Calculated properties

HSE06 run on intermetallic NiAgIn₄ (P4/mmm) finished: electronic density of states near the Fermi level (within about 0.4 eV) = 0.334 states/eV per atom
LAK run on Mg8Cu2AlZn (P422) finished: electronic density of states near the Fermi level (within about 0.4 eV) = 0.335 states/eV per atom
r2SCAN run on intermetallic Hf₃VZn₈ (Cm) finished: electronic density of states near the Fermi level (within about 0.4 eV) = 0.455 states/eV per atom, DOS spin polarization near EF = -10.21 %, maximum local spin moment = 2.648 μB
HISS run on intermetallic Mg₃Zr (P4/mmm), neutral Hᵢ, supercell size: 32 atoms finished: electronic density of states near the Fermi level (within about 0.4 eV) = 0.414 states/eV per atom
HSE06 run on TaPd2Al (P4/mmm) finished: electronic density of states near the Fermi level (within about 0.4 eV) = 0.475 states/eV per atom, maximum phonon frequency at Γ (simulation cell) = 335.4 cm-1
r2SCAN run on intermetallic VMnFeGa (P4̄3m) (remark: doubtful: the run may have ended in a false, metastable or unconverged electronic or spin state) finished: electronic density of states near the Fermi level (within about 0.4 eV) = 0.762 states/eV per atom, DOS spin polarization near EF = -34.84 %, maximum local spin moment = 3.551 μB
r2SCAN run on yttrium rhodium phosphide Y₂Rh₅P₂ (P4/mmm) finished: electronic density of states near the Fermi level (within about 0.4 eV) = 0.450 states/eV per atom
LDA run on 1:2 ordered perovskite barium cobalt tantalate finished: electronic density of states near the Fermi level (within about 0.4 eV) = 0.235 states/eV per atom, DOS spin polarization near EF = -95.36 %, maximum local spin moment = 2.552 μB
PBEsol run on Sc₆Bi₂SbS₃ (C2/m), +1.6% uniaxial deformation along [010], cell otherwise fixed finished: electronic density of states near the Fermi level (within about 0.4 eV) = 0.535 states/eV per atom, ΔE vs. the undeformed cell = 2.270 meV/atom, uniaxial tensile stress (negative in compression) = 2.106 GPa
OFR2 run on titanium hafnium niobium carbide Ti₂HfNb₂C₅ (R3m), neutral Nb_Ti (site 2 of 2), supercell size: 40 atoms finished: electronic density of states near the Fermi level (within about 0.4 eV) = 0.284 states/eV per atom
HSEsol run on intermetallic Mg₂Sc₂Ag₃Zn (P4̄m2), Cd_Mg, 12.5% Cd doping finished: electronic density of states near the Fermi level (within about 0.4 eV) = 0.466 states/eV per atom
r2SCAN run on titanium trialuminide (P6₃/mmc) finished: electronic density of states near the Fermi level (within about 0.4 eV) = 0.505 states/eV per atom
r2SCAN+SOC run on intermetallic Pd₄Cu₃Ga (I4/mmm), neutral Pd_Ga, supercell size: 32 atoms finished: electronic density of states near the Fermi level (within about 0.4 eV) = 0.350 states/eV per atom
MS-B86bl run on rhombohedral nickel carbide, Ta_Ni, 4.17% Ta doping finished: electronic density of states near the Fermi level (within about 0.4 eV) = 0.587 states/eV per atom
HISS run on intermetallic MgY₂Sn₉ (P4/mmm), Ti_Y, site fraction 1/4 finished: electronic density of states near the Fermi level (within about 0.4 eV) = 0.409 states/eV per atom
r2SCAN+rVV10 run on Y₃IrRhPtZn₃ (P3), Ag_Rh, site fraction 1/6 finished: electronic density of states near the Fermi level (within about 0.4 eV) = 0.532 states/eV per atom
WC run on intermetallic Sc₂Hf₃Co₂ (P1̄) finished: electronic density of states near the Fermi level (within about 0.4 eV) = 1.122 states/eV per atom
PBEsol run on intermetallic Mg₃Ru₂Ga₃ (P6̄2m), neutral Ga_Mg, supercell size: 24 atoms finished: electronic density of states near the Fermi level (within about 0.4 eV) = 0.487 states/eV per atom
r2SCAN run on calcium platinum germanide Ca₂PtGe₂ (C2/m) finished: electronic density of states near the Fermi level (within about 0.4 eV) = 0.388 states/eV per atom
rSCAN run on Pb₄Se₅S₃ (Cm) finished: electronic density of states near the Fermi level (within about 0.4 eV) = 0.511 states/eV per atom
HSE12 run on intermetallic MnCu₅Al (P4/mmm) (remark: not the ground state) finished: electronic density of states near the Fermi level (within about 0.4 eV) = 0.259 states/eV per atom, maximum local spin moment = 4.482 μB
BEEF-vdW run on Sn2Si4CGe5 (R3), neutral O interstitial, 24-atom cell finished: electronic density of states near the Fermi level (within about 0.4 eV) = 0.107 states/eV per atom
PBEsol run on intermetallic Ti₃NbZn₈ (P3m1) finished: electronic density of states near the Fermi level (within about 0.4 eV) = 0.794 states/eV per atom, DOS spin polarization near EF = -11.39 %, maximum local spin moment = 0.887 μB
BEEF-vdW run on zinc niobium fluoride ZnNbF₆ (P312) finished: electronic density of states near the Fermi level (within about 0.4 eV) = 0.978 states/eV per atom